compound, symmetry, system, functional, remark, result
Y₂NiAl₄Ge₂, I4/mmm, -, r2SCAN, doubtful: it includes the strain energy of another functional's geometry, ΔEf -0.70 eV/atom
BaRhZn₃, Imma, -, r2SCAN, -, ΔEf -0.40 eV/atom
Mg₄RhGe, C2/c, -, r2SCAN, -, density 3.67 g cm⁻³
K₂GeAs₂, Ibam, arsenic vacancy defect, HSE06, -, trap level Et − Ev (+/0) 0.65 eV; trap depth Ec − Et (+/0) 0.92 eV; trap level Et − Ev (0/−) 0.90 eV; trap depth Ec − Et (0/−) 0.67 eV
Sc₄NCl₆, Pbam, -, r2SCAN, -, Drude plasma frequency 1.71 eV; RMS Fermi velocity 2.49 ×10⁵ m/s; ρ0λ product 48.5 ×10⁻¹⁶ Ω m²; lowest plasma frequency ωp 0.49 eV; largest principal value of ωp 2.88 eV; ρλ along the most favorable axis 17.4 ×10⁻¹⁶ Ω m²
Be2SnGeP4, I-4, -, r²SCAN + SOC, -, spin-orbit split-off energy 0.095 eV; spin splitting of the valence band 0.00 meV; spin splitting ΔCB 0.00 meV
AgSn₂GeTe₄, P2/m, -, r²SCAN+rVV10, -, electronic density of states at the Fermi level N(EF) 0.25 per eV per atom
ZnS0.969O0.031, F-43m, random alloy, r2SCAN, -, enthalpy of mixing 9.5 meV atom⁻¹; interaction parameter of mixing Ω_mix 0.638 eV per shared site; density 4.18 g cm⁻³; excess volume relative to Vegard's law -0.1 %
MnFe(PO₄)₂, Pmn2₁, -, r²SCAN+U, -, shear modulus 45.9 GPa; Young modulus 107 GPa; Poisson's coefficient ν 0.16; density 3.61 g cm⁻³; bulk modulus B 52.5 GPa; universal elastic anisotropy (AU) 0.83
FeRh₂Cu, Fm-3m, -, r2SCAN, -, elastic modulus c11 253 GPa; elastic modulus c12 191 GPa; elastic modulus c44 132 GPa
RbK₄CuO₂Te, P4/mmm, -, MACE-MPA-0 (machine-learned potential), -, volume per atom 30.4 Å^3/atom
AgCoPtO₄, Imma, -, r²SCAN+U shifted to the HSE06 gap, -, long-wavelength refractive index 2.68; high-frequency dielectric constant 7.16; index of refraction n for 589 nm light 2.94; Δn(λ → ∞) 0.194; birefringence (λ = 589 nm) 0.241; photon energy hν at the 1 per micron onset of direct absorption 2.58 eV
(01-18)-oriented CdGaSbS surface, R3m, "terminated by CdS over GaSb, from the bulk band edges", r²SCAN+rVV10, -, surface electron affinity (EA) 4.48 eV
Tl₃CuCd₂F₉, C2/m, -, r²SCAN+U, -, E_hull 9 meV atom⁻¹; density 7.47 g cm⁻³; formation energy per atom including spin-orbit coupling -2.112 eV/atom
LiTa₂₇O₂₇, P4/mmm, -, r2SCAN, -, compression modulus 279 GPa
Na₃Sc₂MoO₆, C2/m, -, HSE06, -, max abs(m) in Mo atomic spheres 1.73 Bohr magnetons